We ran PET-OMat-S+D3(BJ) (machine-learned potential) on AlCd₂LiS₄ (No. 121) and found that its formation energy from the elements is -1.03 eV/atom.
We ran r2SCAN+rVV10+SOC on ordered HgGe₀.₅Si₀.₅Bi₂ (No. 82) and found that its formation energy from the elements is 0.25 eV/atom.
When Co3Ni (P4/mmm) is calculated with r2SCAN, the formation energy from the elements is 0.01 eV/atom.
We ran PBEsol on CrCs₄Se₄ (No. 121) and found that its formation energy from the elements is -0.94 eV/atom.
When L12 Ni₃Ti (No. 221) is calculated with HSE06, the formation energy from the elements is -0.41 eV/atom. As measured, Ni3Ti (hexagonal, P63/mmc) has a formation enthalpy of -139.3 kJ/mol (298 K).
When ZrO₂ (No. 143) is calculated with r2SCAN, the formation energy from the elements is -3.57 eV/atom. In experiments on ZrO2 (monoclinic, P21/c), the formation enthalpy is -1100.6 kJ/mol, or -3.8023 eV/atom (298 K).
We ran r2SCAN on ScFeCo4 (F-43m) and found that its formation energy from the elements is -0.14 eV/atom.
We ran BEEF-vdW on InTi₃B₄ (No. 187) and found that its formation energy from the elements is -0.83 eV/atom.
When C17H14O7 (P-1) is calculated with r2SCAN+rVV10, the formation energy from the elements is -0.33 eV/atom.
We ran r2SCAN on Nb₄RbCl₁₁ (No. 51) and found that its formation energy from the elements is -1.67 eV/atom.
We ran r2SCAN on ZrCu₂TeSe₂ (No. 12) and found that its formation energy from the elements is -0.77 eV/atom.
We ran r2SCAN on Mg2ZnAl2 (P2/m) and found that its formation energy from the elements is 0.03 eV/atom.
When MgCs₂I₃Cl (No. 71) is calculated with r2SCAN, the formation energy from the elements is -1.83 eV/atom.
When PbBa₃Te₄ (No. 47) is calculated with r2SCAN+rVV10, the formation energy from the elements is -1.68 eV/atom.
We ran r2SCAN on Pt₂BaS₃ (No. 92) and found that its formation energy from the elements is -1.17 eV/atom.
When PdRh₂La₂ (No. 127) is calculated with HSE06 (remark: doubtful: it includes the strain energy of another functional's geometry), the formation energy from the elements is -0.85 eV/atom.
When Ni₂YB₂C (No. 139) is calculated with r2SCAN, the formation energy from the elements is -0.56 eV/atom.
We ran r2SCAN+rVV10 on KAsS3 (P21) and found that its formation energy from the elements is -0.63 eV/atom.
When RbTcP₂O₈ (No. 12) is calculated with r2SCAN, the formation energy from the elements is -2.15 eV/atom.
We ran r2SCAN on AuY₃S₆ (No. 2) and found that its formation energy from the elements is -1.77 eV/atom.
We ran r2SCAN on NiY₆Br₁₀ (No. 2) and found that its formation energy from the elements is -1.94 eV/atom.
When ZrPbO₄ (No. 109) is calculated with r2SCAN, the formation energy from the elements is -2.29 eV/atom.
When La4W5ReO24 (P1) (no spin) is calculated with HSE06, the formation energy from the elements is -2.59 eV/atom.
When CaHfPb2O6 (F-43m) is calculated with SevenNet-l3i5 (machine-learned potential), the formation energy from the elements is -2.01 eV/atom.